| Formula | Symmetry | Method | Unit cell volume [Å³] | Number of atoms in the cell |
|---|---|---|---|---|
| Tl2CdCl4 | Pbam | r²SCAN+rVV10 | 392.1 | 14 |